Simulation summary

According to r²SCAN, Tl6RuO6 (R-3) has a DOS at the Fermi level of 0.18 per eV per atom.

At the HSE level, Nb6Mg3O11 (P-3m1) shows a theoretical bandgap energy of 1.23 eV.

At the r2SCAN+SOC level, holes in SrBiO3 (R-3c) (remark: The undoped crystal's own electrons and holes change the coefficient by 10 μV/K or more up to 10²¹ per cm³ at 300 K, up to 10²¹ at 600 K and up to 10²¹ at 900 K, and the second set's often at heavier doping and lower temperature too. Those values hang on the overlap, and on giving electrons and holes the same relaxation time. r2SCAN can close a real gap. HSE06 gives these bands no gap) shows a peak τ-scaled power factor σS²/τ at 300 K of 0.55 ×10¹⁰ W/(m K² s), a peak τ-scaled power factor σS²/τ at 600 K of 1.0 ×10¹⁰ W/(m K² s) and a peak τ-scaled power factor σS²/τ at 900 K of 0.77 ×10¹⁰ W/(m K² s).

At the r2SCAN with HSE06 band edges level, substitutional Al on the Ge site in Ti3Y4GeO14 (R-3m) (remark: further charges may be stable) shows a (2+/−) defect level above the top of the valence band of 0.85 eV and a (2+/−) defect level below the bottom of the conduction band of 3.64 eV.

At the r2SCAN+rVV10 level, ScSr2Sb2 (Ibam) shows a net spin moment of 0.00 μB/atom.

According to r²SCAN, MgAg2ZnGa (P3m1) has an EFG Vzz (Mg) of 2.52 ×10²¹ V/m², an asymmetry parameter of the electric field gradient at Mg of 0.00, an absolute value of eQV_zz/h at the magnesium nucleus of 12.1 MHz, a highest-frequency Mg NQR line of 3.64 MHz, an EFG Vzz (Zn) of -6.21 ×10²¹ V/m² and an asymmetry parameter of the electric field gradient at Zn of 0.00.

According to r2SCAN+U, ULi7O6 (R3) (temp. 300 K) has a cutoff frequency for 50% of the phonon heat transport in 100 nm grains of 67 cm^-1 and a cutoff frequency for 90% of the phonon heat transport in 100 nm grains of 120 cm^-1.

According to r2SCAN+rVV10, C30H36Br2N2O4 (P-1) has an energy above the ground-state hull of 159 meV per atom, a cohesive energy per atom of 4.78 eV atom⁻¹ and a crystal density of 1.60 g/cm³.

At the r²SCAN level, Nb3YbO6 (P6_322) shows an E_form of -2.91 eV atom⁻¹.

According to r2SCAN+rVV10, the Cr(110)/Ti-terminated 211 MAX-type Ti2AlC(0001) interface has a work of separation W_sep of 4.32 J/m2, a work of adhesion (limited to the metal's work of cohesion) of 4.32 J/m2 and an interfacial separation of 2.42 angstrom.

At the r²SCAN level, YScRu (I4mm) shows an yttrium 4d occupation number per atom of 2.1, a normalized first moment of the occupied Y 4d projected density of states about EF of -1.80 eV, a scandium 3d occupation number per atom of 1.7, a normalized first moment of the occupied Sc 3d projected density of states about EF of -1.75 eV, a ruthenium 4d occupation number per atom of 7.5 and a normalized first moment of the occupied Ru 4d projected density of states about EF of -2.13 eV.

At the r²SCAN level, HfTi2O6 (Pbcn) (temperature: 300) shows a κL along the highest-κ direction at 300 K (r2SCAN, BTE) of 2.85 W/(m K), a κL (avg., isotopically pure, 300 K, r2SCAN-BTE) of 2.33 W/(m K), a 4ph scattering rate Γ_4ph normalised by the total rate for heat-carrying modes at 300 K (BTE with r2SCAN force constants) of 10.0 %, a phonon mean free path at 50% cumulative lattice thermal conductivity at 300 K (BTE, r2SCAN) of 2.5 nm, a BTE-calculated LTC along the a axis at 300 K using r2SCAN of 2.15 W/(m K) and a BTE-calculated b-direction phonon thermal conductivity κph at 300 K in r2SCAN of 1.91 W/(m K).

At the GGA-PBEsol level, Ti3Nb2HfN6 (P312) shows a density of states within about 0.4 eV of the Fermi energy of 0.528 states/eV per atom, a modulus of rigidity (Hill average) of 176.9 GPa, a polycrystalline Young's modulus (Hill) of 440.5 GPa, an elastic modulus C11 of 493.6 GPa, an elastic modulus C12 of 136.8 GPa and an elastic modulus C13 of 183.6 GPa.

According to r²SCAN, AlInSc (P-6m2) (remark: metallic, and in good metals electrons carry most of the heat) has a B/G of 1.60, a longitudinal sound velocity vL of 5.37 km s⁻¹, a transverse acoustic velocity of 3.14 km s⁻¹, a Debye sound velocity vD of 3.48 km s⁻¹, a Debye temperature of 379 K and a κ_min of 0.87 W/(m K).

At the r²SCAN level, La2Pd2Pt (Immm) shows an EFG Vzz (La) of 6.25 ×10²¹ V/m², an asymmetry parameter of the electric field gradient at La of 0.50, an absolute value of eQV_zz/h at the lanthanum nucleus of 31.1 MHz, a highest-frequency La NQR line of 6.50 MHz, an EFG Vzz (Pd) of 18.4 ×10²¹ V/m² and an asymmetry parameter of the electric field gradient at Pd of 0.14.

According to r²SCAN, SrSnP2O8 (C2/c) has a tin 5s occupation number per atom of 0.6, a normalized first moment of the occupied Sn 5s projected density of states about the VBM of -8.15 eV, a tin 5p occupation number per atom of 0.9, a normalized first moment of the occupied Sn 5p projected density of states about the VBM of -5.66 eV, a phosphorus 3p occupation number per atom of 1.1 and a normalized first moment of the occupied P 3p projected density of states about the VBM of -4.87 eV.